{"formula": "tetragonal PON", "sg": "P4₁", "xc": "a learned potential, at 300 K with vibrations, on a structure that the potential relaxed and DFT didn't", "MLIP atomic volume at room temperature with phonon contributions [Å^3/atom]": 12.01}
{"formula": "orthorhombic zinc cobalt manganese nitride (Zn₂CoMn₉N₁₂)", "sg": "Fmmm", "xc": "a learned potential, at 300 K with vibrations, on a structure that the potential relaxed and DFT didn't", "MLIP atomic volume at room temperature with phonon contributions [Å^3/atom]": 9.23}